r2SCAN, harmonic gives SrRh4Si3 in P21/m a r2SCAN ratio of the top to the bottom of the first phonon gap (1 if gapless) of 1.07, a zero-point energy (r2SCAN) of 39.4 meV/atom and a r²SCAN-calculated S_vib at 298 K of 226.4 J/(mol K).